First-principles data

Compound	Symmetry	System	Method	Remark	Result
FeCo₆	R-3m, #166	-	r2SCAN	-	imaginary dielectric function ε2 (interband only) at 3 eV 18; imaginary dielectric function ε2 (interband only) at 5 eV 4.4
AgCd₂InS₄	Cm, #8	T/K = 300	r²SCAN+rVV10	-	lattice thermal conductivity (κl) along [100] 0.91 W/mK; phonon thermal conductivity along b 1.5 W/mK; lattice thermal conductivity κl in the c direction 0.93 W/mK
Cs2CoSeSF	Cm	-	PBEsol	doubtful: it relaxed to a cell whose proportions differ from the given one's by over 8%	elastic stiffness c13 31.09 GPa; elastic stiffness c33 91.96 GPa; elastic stiffness c44 27.02 GPa; VRH Poisson's ratio 0.275; longitudinal wave speed cL in a polycrystal 3.970 km/s; transverse wave speed cT in a polycrystalline solid 2.212 km/s
MgBe₄Se₅	Cmc2₁, #36	(310) facet	r²SCAN+rVV10	-	surface energy γ 0.60 J/m2
Ba₂ZnSe₃	Pnma, #62	(110) facet	r²SCAN+rVV10	-	surface energy γ 0.63 J/m2
K₂GeSeS₂	C2/m, #12	-	r²SCAN+rVV10	-	electron DOS mass mde 1.0 m_e; conduction band effective density of states Nc at 300 K 2.6e+19 cm^-3; spacing of the two lowest CBs 0.85 eV; hole mass 1.8 m_e; hole DOS effective mass 1.9 m_e; effective valence band density of states (300 K) 6.5e+19 cm^-3
TiRhPdAu	Pmmm	-	r2SCAN	-	mean Bader charge on titanium atoms 1.59 e; mean Bader charge on rhodium atoms -0.50 e; mean Bader charge on palladium atoms -0.42 e; mean Bader charge on gold atoms -0.68 e
Zr₄Pd₁₈Cd₂C	I4mm, #107	NSP calculation	r2SCAN	-	ΔEf -0.61 eV per atom
Eu₂TiSbO₇	Ima2, #46	-	r2SCAN	-	plasma frequency 0.41 eV; r.m.s. Fermi speed 0.33 ×10⁵ m/s; bulk resistivity × electron mean free path 112 ×10⁻¹⁶ Ω m²; lowest plasma frequency ωp 0.25 eV; maximum plasma energy ħω_p 0.49 eV; electrical resistivity times electron mean free path (ρ·λ) for transport along the best axis 85.9 ×10⁻¹⁶ Ω m²
AgZn2InS4	I-42m	In on Zn's site	r²SCAN with HSE06 band edges	-	(+1/0) level relative to the valence band maximum 2.15 eV; (+1/0) level's depth below the conduction band minimum 0.03 eV
SrCd2N2	P-3m1	-	PBEsol	-	lowest zone-center optical phonon frequency (negative if imaginary) 104.7 cm⁻¹
a-AlZrOx (Al:Zr = 82:18)	-	-	r²SCAN+rVV10	a learned potential made the glass	specific heat capacity in the harmonic approximation at 500 K 0.852 J/(g K); specific heat capacity in the harmonic approximation at 600 K 0.895 J/(g K)
AlSbO₃	R-3, #148	-	HSE06	-	theoretical VBM–CBM gap 3.83 eV
Na2CuInF8	P-1	-	r2SCAN	-	electron band mass 13.00 m_e
Cu₂GaAlO₂(AsO₄)₂	P2₁, #4	-	r²SCAN+U	-	mean atoms-in-molecules (AIM) basin volume for Cu 10.7 Å3; mean atoms-in-molecules (AIM) basin volume for Ga 8.7 Å3; mean atoms-in-molecules (AIM) basin volume for Al 3.6 Å3; mean atoms-in-molecules (AIM) basin volume for As 7.4 Å3; mean atoms-in-molecules (AIM) basin volume for O 15.6 Å3
BaRhTaO6	P312	-	r²SCAN shifted to the HSE06 gap	-	theoretical absorption onset energy minus bandgap 0.04 eV; lowest photon energy with direct absorption coefficient α_dir ≥ 10 μm⁻¹ 1.40 eV; photovoltaic efficiency limit of a 0.5 μm film from direct optical transitions 32.0 %
CuZnHgBTe₄	I-4, #82	-	LDA	-	harmonic mean of the directional hole effective masses 0.155 m_e
Ca₂NiRh₄B₄	Fmmm, #69	-	r2SCAN	-	imaginary dielectric function ε2 (interband only) at 0.5 eV 25; imaginary dielectric function ε2 (interband only) at 0.75 eV 28; imaginary dielectric function ε2 (interband only) at 1 eV 25; imaginary dielectric function ε2 (interband only) at 1.25 eV 25; imaginary dielectric function ε2 (interband only) at 1.5 eV 30; imaginary dielectric function ε2 (interband only) at 2 eV 21
Pd₅TlGe	P4/mmm, #123	-	r2SCAN	-	crystallographic density Dx 11.67 g/cm³; energy relative to the most stable decomposition products -8 meV atom⁻¹; atomization energy per atom 4.15 eV per atom; DOS at the Fermi level 0.34 per eV per atom
perovskite cadmium hafnate	-	-	r2SCAN	-	electron band mass 0.35 m_e
LaCuO₃	Ama2, #40	-	PBEsol	-	theoretical lowest direct band-gap energy E_dir 1.047 eV
Ca₄As₃	Pbam, #55	O on the As site, Wyckoff position 4g (0.14, 0.86, 0)	r²SCAN+rVV10 with HSE06 band edges	further charges may be stable	(+1/0) level relative to the valence band maximum 0.90 eV; (+1/0) level's depth below the conduction band minimum 0.22 eV
LaCrOS₂	Pnma, #62	-	r2SCAN	-	Cr–O nearest-neighbor distance 1.94 angstrom; La–O nearest-neighbor distance 2.33 angstrom; Cr–S nearest-neighbor distance 2.40 angstrom
EuAgP₄O₁₂	P2₁/c, #14	-	r2SCAN	-	P–O nearest-neighbor distance 1.48 angstrom; Eu–O nearest-neighbor distance 2.37 angstrom; Ag–O nearest-neighbor distance 2.44 angstrom